* Mg2CdZn2Te5 (I-4m2), Co_Mg: r²SCAN+rVV10 with HSE06 band edges emission width at 300 K (hole capture at charge -1) 0.23 eV
* SrZnO2 (Pnma), Li on Zn's site: r²SCAN with HSE06 band edges (remark: further charges may be stable) emission width at 300 K (electron capture at charge 0) 0.52 eV
* KSnPS4 (P21/c), V_S, 4e (0.13, 0.08, 0.93): r²SCAN with HSE06 band edges (remark: further charges may be stable) emission width at 300 K (electron capture at charge +2) 0.57 eV
* Bi3Ga5O12 (Ia-3d), Sn_Bi: r²SCAN with HSE06 band edges emission width at 300 K (electron capture at charge 0) 0.65 eV